We ran r2SCAN + spin-orbit coupling on KMgVO4 (space group R-3) and found that its r2SCAN band gap with spin-orbit coupling is 4.17 eV.
We ran r2SCAN + spin-orbit coupling on Ba2PbUO6 (space group Fm-3m) and found that its r2SCAN band gap with spin-orbit coupling is 1.10 eV.
When Cs2PdBrCl5 (space group I4mm) is calculated with r2SCAN + spin-orbit coupling, the r2SCAN band gap with spin-orbit coupling is 1.10 eV.
When Y2SiO4Se (space group Pbcm) is calculated with r2SCAN + spin-orbit coupling, the r2SCAN band gap with spin-orbit coupling is 3.03 eV.
We ran r2SCAN + spin-orbit coupling on C28H36O2S4Si2 (space group P-1) and found that its r2SCAN band gap with spin-orbit coupling is 0.39 eV.
We ran r2SCAN + spin-orbit coupling on RbCeAgS3 (space group Cmcm) and found that its r2SCAN band gap with spin-orbit coupling is 0.94 eV.
We ran r2SCAN + spin-orbit coupling on Li2GaAlSi2O8·2H2O (space group P21) and found that its r2SCAN band gap with spin-orbit coupling is 5.22 eV.
Measurements on Nb2O5 (phase not stated) find a band gap of 3.4 eV (approximate). We ran r2SCAN + spin-orbit coupling on M-Nb2O5 (space group I4/mmm) and found that its r2SCAN band gap with spin-orbit coupling is 1.99 eV.
When C5H6ClN3O3 (space group P21/c) is calculated with r2SCAN + spin-orbit coupling, the r2SCAN band gap with spin-orbit coupling is 2.88 eV.
We ran r2SCAN + spin-orbit coupling on Ba2RhNbO6 (space group P63/mmc) and found that its r2SCAN band gap with spin-orbit coupling is 1.92 eV.
Experimentally, BaCu2S2 (phase not stated) has a band gap of 2.3 eV. We ran r2SCAN + spin-orbit coupling on BaCu2S2 (space group I41/amd) and found that its r2SCAN band gap with spin-orbit coupling is 1.79 eV.
Measurements on CdIn2Se4 (phase not stated) find a band gap of 1.55 eV (298 K). When CdIn2Se4 (space group I-42m) is calculated with r2SCAN + spin-orbit coupling, the r2SCAN band gap with spin-orbit coupling is 1.20 eV.